Mg2Hg2SF6 (Fd-3m) | DFT (r2SCAN) | effective mass of electrons: 0.47 m₀
KNpF8 (P4/nmm, no. 129) | DFT (r2SCAN) | effective mass of electrons: 38.00 m₀
ordered Sn0.5Ge0.5S0.25Se0.75 (Pm, no. 6) | r2SCAN+rVV10 (remark: doubtful) | effective mass of electrons: 0.37 m₀